r²SCAN+rVV10 gives Cs3Tl3CaCl8 [R-3m, No. 166] a n(Cs 5p) per atom summed over filled states of 6.0, a normalized first moment of the occupied Cs 5p projected density of states about the VBM of -6.80 eV, a n(Tl 6s) per atom summed over filled states of 1.9, a normalized first moment of the occupied Tl 6s projected density of states about the VBM of -2.90 eV, a n(Tl 6p) per atom summed over filled states of 0.7 and a n(Cl 3p) per atom summed over filled states of 5.7.
DFT (r2SCAN) predicts that Cu3Te2 [P21/m, No. 11] has a n(Cu 3d) per atom summed over filled states of 9.8, a band center ε_3d − EF of occupied Cu states of -2.99 eV, a n(Te 5s) per atom summed over filled states of 1.9, a band center ε_5s − EF of occupied Te states of -11.80 eV, a n(Te 5p) per atom summed over filled states of 4.6 and a band center ε_5p − EF of occupied Te states of -3.57 eV.
DFT (r2SCAN) gives Ca3Co2Ge7 [Cmmm, No. 65] a n(Co 3d) per atom summed over filled states of 8.1, a band center ε_3d − EF of occupied Co states of -1.82 eV, a n(Ge 4s) per atom summed over filled states of 1.6, a band center ε_4s − EF of occupied Ge states of -8.50 eV, a n(Ge 4p) per atom summed over filled states of 3.0 and a band center ε_4p − EF of occupied Ge states of -3.04 eV.
DFT (r2SCAN) gives La3Pt2In3 [P-62m] a n(In 5s) per atom summed over filled states of 1.2, a band center ε_5s − EF of occupied In states of -5.27 eV, a n(In 5p) per atom summed over filled states of 2.0 and a band center ε_5p − EF of occupied In states of -1.97 eV.
DFT (r2SCAN) predicts that Y2AuB2 [Cmmm, No. 65] has a n(Y 4d) per atom summed over filled states of 2.0, a band center ε_4d − EF of occupied Y states of -2.62 eV, a n(Au 5d) per atom summed over filled states of 9.6, a band center ε_5d − EF of occupied Au states of -4.93 eV, a n(B 2p) per atom summed over filled states of 2.5 and a band center ε_2p − EF of occupied B states of -3.47 eV.
DFT (r2SCAN) gives Pd8Zn3As2 [Cmmm] a n(As 4p) per atom summed over filled states of 3.5 and a band center ε_4p − EF of occupied As states of -4.73 eV.
DFT (r2SCAN) gives KGd2CuMo4O16 [C2/c] a n(K 3p) per atom summed over filled states of 6.0, a normalized first moment of the occupied K 3p projected density of states about the VBM of -12.83 eV, a n(Gd 5d) per atom summed over filled states of 1.1, a normalized first moment of the occupied Gd 5d projected density of states about the VBM of -5.45 eV, a n(Gd 4f) per atom summed over filled states of 7.1 and a normalized first moment of the occupied Gd 4f projected density of states about the VBM of -4.84 eV.
DFT (r2SCAN) gives CaIrZnGe [R3m, No. 160] a n(Ir 5d) per atom summed over filled states of 8.4, a band center ε_5d − EF of occupied Ir states of -2.72 eV, a n(Zn 3d) per atom summed over filled states of 10, a band center ε_3d − EF of occupied Zn states of -7.44 eV, a n(Ge 4s) per atom summed over filled states of 1.6 and a band center ε_4s − EF of occupied Ge states of -9.30 eV.
DFT (r2SCAN) predicts that Y3MnIn3Ge2 [P-62m] has a n(Y 4d) per atom summed over filled states of 2.1, a band center ε_4d − EF of occupied Y states of -2.44 eV, a n(Mn 3d) per atom summed over filled states of 5.6, a band center ε_3d − EF of occupied Mn states of -2.99 eV, a n(In 5s) per atom summed over filled states of 1.1 and a band center ε_5s − EF of occupied In states of -6.25 eV.
r²SCAN+rVV10 predicts that W2MoTe4S2 [P3m1, No. 156] has a n(W 5d) per atom summed over filled states of 5.0, a band center ε_5d − EF of occupied W states of -3.22 eV, a n(Mo 4d) per atom summed over filled states of 5.5, a band center ε_4d − EF of occupied Mo states of -2.32 eV, a n(Te 5s) per atom summed over filled states of 1.8 and a band center ε_5s − EF of occupied Te states of -11.36 eV.
DFT (r2SCAN) predicts that CaIr2GeSi [I4mm] has a n(Si 3p) per atom summed over filled states of 3.0 and a band center ε_3p − EF of occupied Si states of -4.43 eV.
r²SCAN+rVV10 predicts that Sr3Ce2HfP6 [C2/m, No. 12] has a n(Ce 5d) per atom summed over filled states of 2.3, a n(Ce 4f) per atom summed over filled states of 1.0, a normalized first moment of the occupied Ce 4f projected density of states about the VBM of -0.63 eV, a n(Hf 5d) per atom summed over filled states of 2.7, a n(P 3p) per atom summed over filled states of 4.2 and a normalized first moment of the occupied P 3p projected density of states about the VBM of -1.53 eV.
DFT (r2SCAN) gives Sc3Rh2In4 [P-6, No. 174] a n(Sc 3d) per atom summed over filled states of 1.8, a band center ε_3d − EF of occupied Sc states of -1.88 eV, a n(Rh 4d) per atom summed over filled states of 8.4, a band center ε_4d − EF of occupied Rh states of -2.44 eV, a n(In 5s) per atom summed over filled states of 1.1 and a band center ε_5s − EF of occupied In states of -6.03 eV.
r²SCAN+rVV10 predicts that CsRb2CdCl5 [I4/mcm, No. 140] has a n(Cl 3p) per atom summed over filled states of 5.7 and a normalized first moment of the occupied Cl 3p projected density of states about the VBM of -1.46 eV.
r²SCAN+rVV10 predicts that C15H20O4S [P-1, No. 2] has a n(S 3p) per atom summed over filled states of 1.7 and a normalized first moment of the occupied S 3p projected density of states about the VBM of -7.16 eV.
DFT (r2SCAN) gives V5Mn4Fe [P4/mmm] a n(V 3d) per atom summed over filled states of 3.9, a band center ε_3d − EF of occupied V states of -2.00 eV, a n(Mn 3d) per atom summed over filled states of 5.8, a band center ε_3d − EF of occupied Mn states of -2.51 eV, a n(Fe 3d) per atom summed over filled states of 6.7 and a band center ε_3d − EF of occupied Fe states of -3.16 eV.
r²SCAN+rVV10 gives C5H9N5S [P21/c, No. 14] a n(C 2p) per atom summed over filled states of 2.4, a normalized first moment of the occupied C 2p projected density of states about the VBM of -5.81 eV, a n(H 1s) per atom summed over filled states of 0.5, a normalized first moment of the occupied H 1s projected density of states about the VBM of -6.74 eV, a n(N 2p) per atom summed over filled states of 3.9 and a normalized first moment of the occupied N 2p projected density of states about the VBM of -4.77 eV.
r²SCAN+rVV10 predicts that Tl3BiPu3Se8 [R-3m] has a n(Tl 6s) per atom summed over filled states of 1.9, a band center ε_6s − EF of occupied Tl states of -4.73 eV, a n(Tl 6p) per atom summed over filled states of 0.9, a n(Bi 6s) per atom summed over filled states of 2.0, a band center ε_6s − EF of occupied Bi states of -10.29 eV and a n(Bi 6p) per atom summed over filled states of 2.2.
DFT (r2SCAN) predicts that SrCdB2O5 [C2/c, No. 15] has a n(Cd 4d) per atom summed over filled states of 9.9, a normalized first moment of the occupied Cd 4d projected density of states about the VBM of -6.06 eV, a n(B 2p) per atom summed over filled states of 1.1, a normalized first moment of the occupied B 2p projected density of states about the VBM of -4.53 eV, a n(O 2p) per atom summed over filled states of 5.1 and a normalized first moment of the occupied O 2p projected density of states about the VBM of -2.71 eV.
DFT (r2SCAN) gives CaB3O4(OH)3 [P21/c, No. 14] a n(H 1s) per atom summed over filled states of 0.4, a normalized first moment of the occupied H 1s projected density of states about the VBM of -6.00 eV, a n(B 2p) per atom summed over filled states of 1.1, a normalized first moment of the occupied B 2p projected density of states about the VBM of -4.98 eV, a n(O 2p) per atom summed over filled states of 5.0 and a normalized first moment of the occupied O 2p projected density of states about the VBM of -2.84 eV.
DFT (r2SCAN) predicts that Ti2Mn2RhIrGe2 [P-4m2, No. 115] has a n(Ir 5d) per atom summed over filled states of 8.0, a normalized first moment of the occupied Ir 5d projected density of states about the VBM of -4.22 eV, a n(Ge 4s) per atom summed over filled states of 1.3, a normalized first moment of the occupied Ge 4s projected density of states about the VBM of -10.55 eV, a n(Ge 4p) per atom summed over filled states of 3.1 and a normalized first moment of the occupied Ge 4p projected density of states about the VBM of -4.92 eV.
DFT (r2SCAN) predicts that Sc4Ni2Sn5 [P2/m] has a n(Sc 3d) per atom summed over filled states of 2.0, a band center ε_3d − EF of occupied Sc states of -2.12 eV, a n(Ni 3d) per atom summed over filled states of 8.9, a band center ε_3d − EF of occupied Ni states of -2.18 eV, a n(Sn 5s) per atom summed over filled states of 1.5 and a band center ε_5s − EF of occupied Sn states of -7.70 eV.
DFT (r2SCAN) predicts that La2WC2 [P42/mnm, No. 136] has a n(La 5d) per atom summed over filled states of 2.2, a n(La 4f) per atom summed over filled states of 0.2, a band center ε_4f − EF of occupied La states of -1.89 eV, a n(W 5d) per atom summed over filled states of 4.6, a n(C 2p) per atom summed over filled states of 3.1 and a band center ε_2p − EF of occupied C states of -3.32 eV.
DFT (r2SCAN) gives SrPd9Sb2 [I41/amd, No. 141] a n(Pd 4d) per atom summed over filled states of 9.4, a band center ε_4d − EF of occupied Pd states of -2.81 eV, a n(Sb 5s) per atom summed over filled states of 1.6, a band center ε_5s − EF of occupied Sb states of -10.37 eV, a n(Sb 5p) per atom summed over filled states of 3.2 and a band center ε_5p − EF of occupied Sb states of -4.86 eV.
DFT (r2SCAN) predicts that SrZr3N4 [P63/mmc] has a n(Zr 4d) per atom summed over filled states of 2.3, a band center ε_4d − EF of occupied Zr states of -4.29 eV, a n(N 2p) per atom summed over filled states of 4.3 and a band center ε_2p − EF of occupied N states of -4.44 eV.
DFT (r2SCAN) predicts that ScAlGe2 [I4/mmm] has a n(Ge 4p) per atom summed over filled states of 2.8 and a band center ε_4p − EF of occupied Ge states of -3.59 eV.
DFT (r2SCAN) gives V3Cr2Ga2 [C2/m, No. 12] a n(V 3d) per atom summed over filled states of 3.9, a band center ε_3d − EF of occupied V states of -1.55 eV, a n(Cr 3d) per atom summed over filled states of 5.1, a band center ε_3d − EF of occupied Cr states of -1.97 eV, a n(Ga 4s) per atom summed over filled states of 1.1 and a band center ε_4s − EF of occupied Ga states of -7.13 eV.
DFT (r2SCAN) gives SrCaInSn [F-43m, No. 216] a n(Sn 5p) per atom summed over filled states of 3.5 and a band center ε_5p − EF of occupied Sn states of -1.82 eV.
DFT (r2SCAN) gives Ag2GaBO4 [I-4, No. 82] a n(B 2p) per atom summed over filled states of 1.0, a normalized first moment of the occupied B 2p projected density of states about the VBM of -5.96 eV, a n(O 2p) per atom summed over filled states of 5.0 and a normalized first moment of the occupied O 2p projected density of states about the VBM of -3.67 eV.
DFT (r2SCAN) gives Sr2YPd4Sn3 [P-4m2, No. 115] a n(Y 4d) per atom summed over filled states of 2.0, a band center ε_4d − EF of occupied Y states of -2.31 eV, a n(Pd 4d) per atom summed over filled states of 9.4, a band center ε_4d − EF of occupied Pd states of -3.25 eV, a n(Sn 5s) per atom summed over filled states of 1.5 and a band center ε_5s − EF of occupied Sn states of -7.61 eV.
r²SCAN+rVV10 predicts that BiInSe2 [C2/m] has a n(In 5p) per atom summed over filled states of 1.6, a n(Se 4p) per atom summed over filled states of 4.5 and a band center ε_4p − EF of occupied Se states of -2.81 eV.
r²SCAN+rVV10 predicts that CaAu2Br8 [I422] has a n(Au 5d) per atom summed over filled states of 9.2, a normalized first moment of the occupied Au 5d projected density of states about the VBM of -3.79 eV, a n(Br 4p) per atom summed over filled states of 5.4 and a normalized first moment of the occupied Br 4p projected density of states about the VBM of -1.75 eV.